Simulation summary

tetragonal ordered MgTe0.5Se0.5 (space group P4/mmm) by RPA@r2SCAN => excess enthalpy over a mechanical mixture of Fm-3m MgSe and Fm-3m MgTe 59.48 meV per atom
trigonal HgSiN (space group P-3m1) by G₀W₀@r2SCAN => inelastic lifetime τ of 2 eV electrons in the G0W0 approximation 5.5 fs, G0W0 electron inelastic scattering length at 2 eV 4.4 nm, G0W0 electron inelastic scattering length at 5 eV 1.7 nm, G0W0 hole lifetime at 2 eV 8.7 fs, hole λ_inel (2 eV, G₀W₀) 8.6 nm